Computed values

Q: What does DFT-r2SCAN give for Fe<sub>2</sub>PtAu intermetallic [P4/mmm, #123]?
A: The reflectance (450 nm) is 52 %, the reflectance (550 nm) is 60 %, the reflectance (633 nm) is 64 % and the reflectance (650 nm) is 64 %.

Q: What does DFT-r2SCAN give for Y<sub>La</sub>-Ge<sub>La</sub> in hexagonal La<sub>2</sub>O<sub>3</sub>?
A: The metastable transition level above valence band (+1/0) is 3.25 eV.

Task: estimate the r2SCAN+U result for Sr3CrV2O9 [P-3m1].
Answer: plasma frequency 2.01 eV, rms Fermi velocity 2.99 ×10⁵ m/s, resistivity times mean free path 38.8 ×10⁻¹⁶ Ω m², lowest plasma frequency 1.71 eV, highest plasma frequency 2.15 eV and resistivity times mean free path along best axis 34.7 ×10⁻¹⁶ Ω m²

Q: What does r2SCAN+rVV10 with HSE06 band edges give for the N<sub>Te</sub> defect in HgGa<sub>4</sub>Sb<sub>4</sub>Te [R3m, #160]?
A: The transition level above valence band (0/-1) is 0.02 eV and the transition level below conduction band (0/-1) is 0.55 eV.

Q: What does MGGAC give for GaAlB<sub>2</sub>P<sub>4</sub> [Pm, #6] (biaxially strained by -0.8% in the (100) plane)?
A: The theoretical smallest direct gap is 1.211 eV.

Q: What does r2SCAN+rVV10 give for Cs<sub>2</sub>PdTeS [Imm2, #44]?
A: The volume is 33.2 Å³ per atom.

Q: What does DFT-PBEsol give for MoRh<sub>2</sub>Cu intermetallic [I4/mmm, #139]?
A: The density of states within about 0.2 eV of the Fermi level is 0.571 states/eV per atom, the mean Fermi velocity is 4.836 10⁵ m/s, the shear modulus (Hill average) is 110.7 GPa, the Young's modulus (Hill average) is 292.3 GPa, the elastic constant C11 is 353.5 GPa and the elastic constant C12 is 225.4 GPa.

Task: estimate the r2SCAN+U+rVV10 result for magnesium cobalt bromide (MgCoBr<sub>4</sub>) [C2/m, #12].
Answer: largest spin moment within a sphere 2.67 μB

Q: What does r2SCAN+rVV10 with HSE06 band edges give for R-3m RbLuO2(0001) on R-3m RbTmS2(0001), fit 2 (remark: 4f levels left out)?
A: The valence offset (film less substrate) is -0.521 eV and the conduction offset (film less substrate) is 1.47 eV.

Task: estimate the DFT-PBEsol result for LiGaTe2 [R-3m].
Answer: lowest optical phonon at the zone centre (negative if imaginary) 49.83 cm⁻¹, resistivity from phonons at 300 K (in the basal plane) 108.4 μΩ cm, resistivity from phonons at 300 K (along c) 360.0 μΩ cm, electron-phonon coupling constant λ 1.198 and electrons' mean free path at 300 K 1.940 nm

Task: estimate the DFT-r2SCAN result for Ga2B3 [P1].
Answer: density 4.65 g/cm³, energy above competing phases 57 meV/atom, cohesive energy 4.79 eV/atom and states at Fermi level 0.11 per eV per atom

Q: What does DFT-r2SCAN give for NiMn2Se4 [C2/m]?
A: The resistivity times mean free path along worst axis is 32.3 ×10⁻¹⁶ Ω m² and the spin polarisation of current is 98 %.

Q: What does DFT-r2SCAN give for vanadium zinc carbide (V<sub>3</sub>Zn<sub>3</sub>C) [Fd-3m, #227]?
A: The states at the Fermi level per eV per atom of its element (V 3d) is 0.62, the states at the Fermi level per eV per atom of its element (Zn 3d) is 0.008 and the states at the Fermi level per eV per atom of its element (C 2p) is 0.039.

Task: estimate the DFT-r2SCAN result for LaPdGeSi<sub>2</sub> [I4mm, #107].
Answer: permittivity at 633 nm (ε1) 2.2 and permittivity at 633 nm (ε2) 26

Q: What does DFT-r2SCAN give for yttrium bismuth oxide (Y<sub>2</sub>BiO<sub>2</sub>) [I4/mmm, #139] (biaxially strained by +1.2% in the (100) plane)?
A: The lattice constant c is 13.65 Å, the density is 6.804 g/cm³, the mean distance to the nearest neighbour is 2.490 Å, the shortest distance from Y to its first shell of neighbours is 2.218 Å, the longest distance from Y to its first shell of neighbours is 2.239 Å and the strain normal to the (100) plane is -1.152 %.
Experimentally, unstrained Y2BiO2 (ThCr2Si2 type, I4/mmm) has a = 3.873, c = 13.264 Å (polycrystal, nominal O content x = 1.6, excess interstitial O, powder XRD Rietveld).

Q: What does r2SCAN+rVV10 give for Cmcm ZrSi(010) on I4/mmm Na3PaF8(001) (remark: this method failed a lab check: work of separation)?
A: The work of separation is 0.25 J/m².